Q: What does r2SCAN+rVV10 with HSE06 band edges give for Mg3NF3 (100) (Pm-3m) grown on iron diarsenide (101) (Pnnm)?
A: The VBM of Mg3NF3 relative to FeAs2 is -2.03 eV and the CBM of Mg3NF3 relative to FeAs2 is 2.13 eV.

Task: estimate the r2SCAN+rVV10 with HSE06 band edges result for silicon nitride (10-10) (P31c) grown on gallium selenide (0001) (P6_3/mmc).
Answer: VBM of Si3N4 relative to GaSe -0.27 eV and CBM of Si3N4 relative to GaSe 4.08 eV

Task: estimate the r2SCAN+rVV10 with HSE06 band edges result for cadmium sulfide (110) (F-43m) grown on potassium hexafluorosilicate (110) (Fm-3m).
Answer: VBM of CdS relative to K2SiF6 4.44 eV and CBM of CdS relative to K2SiF6 -3.65 eV

Q: What does r2SCAN+rVV10 with HSE06 band edges give for gallium oxide (100) (C2/m) grown on magnesium fluoride (100) (P4_2/mnm)?
A: The VBM of Ga2O3 relative to MgF2 is 2.40 eV and the CBM of Ga2O3 relative to MgF2 is -3.06 eV.

Q: What does r2SCAN+rVV10 with HSE06 band edges give for thorium oxytelluride (001) (P4/nmm) grown on SrMg2Sb2 (0001) (P-3m1)?
A: The VBM of ThOTe relative to SrMg2Sb2 is -0.841 eV and the CBM of ThOTe relative to SrMg2Sb2 is -1.59 eV.

Q: What does r2SCAN+rVV10 with HSE06 band edges give for F-43m InAs(110) on Fm-3m Rb2PbCl6(110)?
A: The VBM of InAs relative to Rb2PbCl6 is 2.14 eV and the CBM of InAs relative to Rb2PbCl6 is 0.151 eV.

Task: estimate the r2SCAN+rVV10 with HSE06 band edges result for Ba3W2O9 (01-12) (R-3c) grown on Al2Ge2O7 (100) (C2/c).
Answer: VBM of Ba3W2O9 relative to Al2Ge2O7 0.20 eV and CBM of Ba3W2O9 relative to Al2Ge2O7 -0.53 eV

Task: estimate the r2SCAN+rVV10 with HSE06 band edges result for lead sulfide (100) (Fm-3m) grown on zinc telluride (110) (F-43m), fit 2.
Answer: VBM of PbS relative to ZnTe -0.103 eV and CBM of PbS relative to ZnTe -1.69 eV

Task: estimate the r2SCAN+rVV10 result for beryllium telluride (110) (F-43m) grown on magnesium silicon arsenide (110) (I-42d) (remark: this method missed its lab check).
Answer: VBM of BeTe relative to MgSiAs2 0.29 eV and CBM of BeTe relative to MgSiAs2 0.88 eV

Task: estimate the r2SCAN+rVV10 with HSE06 band edges result for aluminum phosphide (110) (F-43m) grown on HfPdSn (110) (F-43m).
Answer: VBM of AlP relative to HfPdSn -1.31 eV and CBM of AlP relative to HfPdSn 0.38 eV

Q: What does r2SCAN+rVV10 with HSE06 band edges give for silver zinc tin sulfide (001) (I-42m) grown on calcium zirconate (100) (Pnma)?
A: The VBM of Ag2ZnSnS4 relative to CaZrO3 is 2.51 eV and the CBM of Ag2ZnSnS4 relative to CaZrO3 is -1.80 eV.

Q: What does r2SCAN+rVV10 with HSE06 band edges give for hafnium silicate (110) (I4_1/amd) grown on magnesium oxide (100) (Fm-3m)?
A: The VBM of HfSiO4 relative to MgO is -1.86 eV and the CBM of HfSiO4 relative to MgO is -1.26 eV.

Task: estimate the r2SCAN+rVV10 with HSE06 band edges result for zinc rhodium oxide (111) (Fd-3m) grown on barium carbonate (001) (Pnma).
Answer: VBM of ZnRh2O4 relative to BaCO3 1.57 eV and CBM of ZnRh2O4 relative to BaCO3 -1.76 eV

Q: What does r2SCAN+rVV10 with HSE06 band edges give for cadmium tin arsenide (110) (I-42d) grown on silver gallium telluride (110) (I-42d) (remark: not checked against measurements)?
A: The VBM of CdSnAs2 relative to AgGaTe2 is 0.02 eV and the CBM of CdSnAs2 relative to AgGaTe2 is -0.85 eV.

Task: estimate the r2SCAN+rVV10 with HSE06 band edges result for tin(IV) fluoride (001) (I4/mmm) grown on indium monoselenide (0001) (P-6m2).
Answer: VBM of SnF4 relative to InSe -5.31 eV and CBM of SnF4 relative to InSe -0.866 eV